{"formula": "Sc₄Rh₃Ga", "sg": "P4/mmm, #123", "xc": "r2SCAN", "elastic constant (C11) [GPa]": 202, "elastic constant (C12) [GPa]": 94.9, "elastic constant (C13) [GPa]": 96.1, "elastic constant (C33) [GPa]": 172, "elastic constant (C44) [GPa]": 60.2, "elastic constant (C66) [GPa]": 59.9}
{"formula": "Ba₂Au₆ZnSn", "sg": "C2/m, #12", "xc": "r2SCAN", "elastic constant (C11) [GPa]": 83.1, "elastic constant (C12) [GPa]": 53.2, "elastic constant (C13) [GPa]": 53.2, "elastic constant (C22) [GPa]": 64.8, "elastic constant (C23) [GPa]": 56.3, "elastic constant (C33) [GPa]": 91.5}
{"formula": "Ag3VO4", "sg": "Pmn21", "xc": "r2SCAN", "remark": "elastically unstable", "elastic constant (C44) [GPa]": 3.6, "elastic constant (C55) [GPa]": -1.9, "elastic constant (C66) [GPa]": 1.7}
{"formula": "Co₃(PO₄)₂·H₂O", "sg": "P2₁/c, #14", "xc": "r2SCAN+U", "elastic constant (C11) [GPa]": 136, "elastic constant (C12) [GPa]": 53.4, "elastic constant (C13) [GPa]": 56.7, "elastic constant (C22) [GPa]": 104, "elastic constant (C23) [GPa]": 54.2, "elastic constant (C33) [GPa]": 95.6}
{"formula": "Ta₃VRu", "sg": "C2/m, #12", "xc": "r2SCAN", "elastic constant (C44) [GPa]": 73.8, "elastic constant (C55) [GPa]": 80.6, "elastic constant (C66) [GPa]": 87.3, "elastic constant (C15) [GPa]": -0.1, "elastic constant (C25) [GPa]": 4.9, "elastic constant (C35) [GPa]": 5.9}
{"formula": "Sc₅HfRh₄", "sg": "P4/mmm, #123", "xc": "r2SCAN", "elastic constant (C11) [GPa]": 211, "elastic constant (C12) [GPa]": 89.3, "elastic constant (C13) [GPa]": 88.6, "elastic constant (C33) [GPa]": 172, "elastic constant (C44) [GPa]": 55.7, "elastic constant (C66) [GPa]": 48.6}
{"formula": "Fe8Co2Ni", "sg": "C2/m", "xc": "r2SCAN", "elastic constant (C11) [GPa]": 272, "elastic constant (C12) [GPa]": 158, "elastic constant (C13) [GPa]": 131, "elastic constant (C22) [GPa]": 257, "elastic constant (C23) [GPa]": 158, "elastic constant (C33) [GPa]": 278}
{"formula": "β-Cu2V2O7", "sg": "C2/c", "xc": "r2SCAN", "elastic constant (C11) [GPa]": 76.5, "elastic constant (C12) [GPa]": 53.7, "elastic constant (C13) [GPa]": 62.3, "elastic constant (C22) [GPa]": 147, "elastic constant (C23) [GPa]": 90.4, "elastic constant (C33) [GPa]": 176}
{"formula": "CdZnGe₂P₄", "sg": "I4̄, #82", "xc": "r2SCAN", "elastic constant (C11) [GPa]": 122, "elastic constant (C12) [GPa]": 55.6, "elastic constant (C13) [GPa]": 59.3, "elastic constant (C33) [GPa]": 117, "elastic constant (C44) [GPa]": 60.3, "elastic constant (C66) [GPa]": 58.6}
{"formula": "InSbBr₆", "sg": "C2, #5", "xc": "r2SCAN+rVV10", "elastic constant (C46) [GPa]": -0.5}
{"formula": "strontium-intercalated graphite (SrC₆)", "xc": "r2SCAN", "elastic constant (C11) [GPa]": 692, "elastic constant (C12) [GPa]": 77.4, "elastic constant (C13) [GPa]": 40.4, "elastic constant (C33) [GPa]": 102, "elastic constant (C44) [GPa]": 18.1}
{"formula": "MgRh6Ge3P", "sg": "P-6m2", "xc": "r2SCAN", "elastic constant (C11) [GPa]": 296, "elastic constant (C12) [GPa]": 144, "elastic constant (C13) [GPa]": 165, "elastic constant (C33) [GPa]": 254, "elastic constant (C44) [GPa]": 91.0}